First-principles data

r²SCAN predicts that hexagonal ErPt₂Sn (space group P6₃/mmc, No. 194) has a states at the Fermi level per eV per atom of its element (Er 5d) of 0.47, a states at the Fermi level per eV per atom of its element (Pt 5d) of 0.19, a states at the Fermi level per eV per atom of its element (Sn 5s) of 0.033 and a states at the Fermi level per eV per atom of its element (Sn 5p) of 0.51.
r²SCAN+rVV10 predicts that In2SnSe (space group I-42d) has an elastic constant (C11) of 54.7 GPa, an elastic constant (C12) of 37.3 GPa, an elastic constant (C13) of 35.2 GPa, an elastic constant (C33) of 59.8 GPa, an elastic constant (C44) of 23.3 GPa and an elastic constant (C66) of 25.3 GPa.
r²SCAN with HSE06 band edges predicts that F at the O position (F_O) in akimotoite (MgSiO₃) (space group R3̄, No. 148) (in the growth that favours it most) has a formation energy with Fermi level in mid gap of 0.90 eV.
r²SCAN gives wurtz-stannite Li₂CdGeO₄ (at 300 K) a lattice thermal conductivity (a) of 10 W/(m K), a lattice thermal conductivity (b) of 4.3 W/(m K) and a lattice thermal conductivity (c) of 6.5 W/(m K).
PBE0 predicts that zinc-blende AlP (space group F-43m) has a volume of 20.5 Å³ per atom.
r²SCAN+U shifted to the HSE06 gap predicts that Li2USnCl8 (space group P-1) has a refractive index at 589 nm (at 32° from b) of 1.77, a refractive index at 589 nm (at 37° from a) of 1.85 and a refractive index at 589 nm (at 4° from c) of 1.89.
r²SCAN+rVV10 predicts that GdScO₃(100) with a SrMoO₄(001) overlayer has a work of separation of 1.07 J/m², a shortest distance across of 2.26 Å and an interface dipole of -0.290 eV.
r²SCAN gives tetragonal Sc₅Co₄Ir (space group P4/mmm, No. 123) a bulk modulus of 114 GPa.